DFT results

Crystal  Space group  Functional  Nearest neighbours (C–H) [Å]  Nearest neighbours (O–N) [Å]  Nearest neighbours (N–N) [Å]  Nearest neighbours (C–N) [Å]  Nearest neighbours (Ag–N) [Å]
C2H3AgN6O2  P21/c  r2SCAN+rVV10  1.09  1.25  1.29  1.34  2.26